First-principles data

Within MACE-MPA-0 (machine-learned potential), YInO3 (P3m1) is found to have a cell volume (5 atoms) of 67.18 Å³.

TaTi2ZrN4 (P2/m) was studied in DFT (PBEsol), where its cell volume (8 atoms) equals 81.72 Å³.

Within DFT (r2SCAN), MgCdSeS (I41md) is found to have a cell volume of 327.5 Å³ and a number of formula units Z of 4.

Within PBEsol+D3(BJ), CuIn (C2/m) is found to have a cell volume of 132.4 Å³ and a number of atoms in the cell of 8.